Calculated properties

According to r²SCAN+rVV10, a-Al0.45Si0.43P0.12O1.835 (remark: a learned potential made the glass) has a vibrational entropy at 300 K of 1.68 k_B per atom and a zero-point energy of 99.8 meV/atom.

At the r²SCAN+rVV10 level, amorphous C61Si28H6N5 at 2.060 g/cm³ (remark: a learned potential made the glass) shows a vibrational entropy at 300 K of 1.199 k_B per atom and a zero-point energy of 131 meV/atom.